| formula | space group | functional | remark | magnetic moment [μB/formula unit] |
|---|---|---|---|---|
| Cd2AsBr | I-42d | r²SCAN+rVV10 | - | 0.00 |
| Pt3NiCo4 | I4/mmm | r²SCAN | - | 10.0 |
| IrAgRbF6 | C2 | r²SCAN | - | 1.00 |
| In2NiO5 | P2_1/c | r²SCAN+U | - | 0.00 |
| Fe2MnB | Pnma | GGA-PBE | - | 3.87 |
| Co2FeMn | Pmm2 | OFR2 | - | 0.00 |
| GaMn2Nb | Fm-3m | GGA-PBEsol | - | 1.98 |
| 4H-barium rhodate | P6_3/mmc | r²SCAN | - | 1.0 |
| Sc4Ca3O8 | R-3m | HSE | - | 0.00 |
| AlAuEu | Pnma | PBE+U | other calculations of this phase find no net moment | 7.17 |
| Y2MnCu3Ga4 | P-4m2 | r²SCAN | - | 0.00 |
| PuLi6O6 | R-3m | r²SCAN+U | - | 0.00 |
| Ti2VP3O12 | R-3c | r²SCAN+U | - | 2.00 |
| Ni2NbSe3 | P2_1/m | r²SCAN | - | 0.00 |
| Hf2BN | P-6m2 | r²SCAN | - | 0.00 |
| Mn4N | Pm-3m | DFT-LDA | doubtful: the run may have ended in a false, metastable or unconverged electronic or spin state | 0.00 |